Simulation summary

According to r²SCAN+rVV10, monoclinic rubidium dibromoiodide (RbIBr2) (C2/m, monoclinic) has a net magnetic moment of 0.00 μB/formula unit.
At the DFT-PBEsol level, tetragonal intermetallic CaLaPb (I4/mmm, tetragonal) shows a net magnetic moment of 0.00 μB/formula unit.